Computed values

HSE06 + SOC predicts that electrons in SrGaGeH (space group P3m1) has a 600 K Seebeck coefficient when doped to 1e+18 carriers per cubic centimeter of -586 μV K⁻¹, a 600 K Seebeck coefficient when doped to 1e+19 carriers per cubic centimeter of -388 μV K⁻¹, a 600 K Seebeck coefficient when doped to 1e+20 carriers per cubic centimeter of -196 μV K⁻¹ and a 600 K Seebeck coefficient when doped to 1e+21 carriers per cubic centimeter of -59 μV K⁻¹.
HSE06 + SOC predicts that electrons as charge carriers in hafnium zirconium palladium antimonide Hf<sub>2</sub>ZrPd<sub>4</sub>Sb<sub>4</sub> (space group I-42m, #121) has a 600 K Seebeck coefficient when doped to 1e+18 carriers per cubic centimeter of -644 μV K⁻¹, a 600 K Seebeck coefficient when doped to 1e+19 carriers per cubic centimeter of -448 μV K⁻¹, a 600 K Seebeck coefficient when doped to 1e+20 carriers per cubic centimeter of -265 μV K⁻¹ and a 600 K Seebeck coefficient when doped to 1e+21 carriers per cubic centimeter of -113 μV K⁻¹.